Computed values

According to r2SCAN, YAlBr₆ [P1̄, #2] has a volume of the conventional unit cell (16 atoms) of 651.8 Å³ and a volume per atom of 40.74 Å³.

According to r2SCAN, K4RhO4 [I4/m] has a unit cell volume (18 atoms) of 326.9 Å³.

At the N12 level, BaCu₂InSe₃S [Cm, #8] shows a unit-cell volume (Z = 2) of 384.3 Å³ and a volume per atom of 24.02 Å³.

At the HSE06 level, TlSbO₂ [P4mm, #99] shows a unit cell volume (Z = 1) of 80.44 Å³.

According to LDA, Pb₃SeO₆ [Cmcm, #63] has a unit cell volume of 731.9 Å³ and a number of formula units Z of 4.

At the PBEsol level, NH₄At [P4̄3m, #215] shows a cell volume V (Z = 1) of 82.44 Å³ and a volume per atom of 13.74 Å³.

According to PBEsol, rock-salt YSe [Fm-3m] has a unit cell volume of 184.4 Å³, a number of formula units Z of 4 and a volume per atom of 23.05 Å³.

At the r2SCAN0 level, hP12-tungsten diboride [P6₃/mmc, #194] shows a unit cell volume (12 atoms) of 108.0 Å³ and a volume per atom of 9.000 Å³.

According to r2SCAN, SrRhAl6 [P4/mmm] has a unit cell volume of 157.8 Å³, a number of formula units Z of 1 and a volume per atom of 19.72 Å³.

At the optPBE-vdW level, ZrWTi₂Si₄ [Pm, #6] shows a unit cell volume (8 atoms) of 124.7 Å³ and a volume per atom of 15.59 Å³.

At the optB88-vdW level, rutile SnO2 [P42/mnm] shows a unit cell volume of 76.14 Å³, a number of formula units Z of 2 and a volume per atom of 12.69 Å³.

At the r2SCAN level, Li4PdHg2Cd [R3m] shows a cell volume V (hexagonal axes, Z = 3) of 413.8 Å³.

According to vdW-DF3-opt1, YSc₃P₄ [Pm3̄m, #221] has a unit cell volume of 154.6 Å³ and a number of formula units Z of 1.

At the r2SCAN+rVV10 level, CuAlSn₂O₆ [P1, #1] shows a cell volume of 933.6 Å³, a number of formula units Z of 8 and a volume per atom of 11.67 Å³.

According to r2SCAN, BaLaMgNbO₆ [R3, #146] has a cell volume V (hexagonal axes) of 395.1 Å³ and a number of atoms in the cell of 30.

At the r2SCAN level, thortveitite-type calcium pyroarsenate shows a cell volume V of 316.8 Å³ and a number of formula units Z of 2.